Computed values

AlC2Nb3 (P6_3/mmc, no. 194) by HISS → unit cell volume 157.4 Å³, number of formula units Z 2, volume per atom 13.12 Å³
Li5Tl2 (R-3m, no. 166) by r²SCAN → volume of the unit cell (hexagonal axes, Z = 3) 390.0 Å³